[DFT-HSE06] tungstenite (WS2) (P6_3/mmc), sulfur-site vacancy neighboring a tantalum substitutional on tungsten (V_S–Ta_W) (remark: shallow levels aren't counted): only thermodynamically stable charge state = -1 e
[DFT-HSE06] zinc-blende GaP, silicon substitutional on gallium neighboring a cadmium substitutional on gallium (Si_Ga–Cd_Ga) (remark: shallow levels aren't counted): only thermodynamically stable charge state = 0 e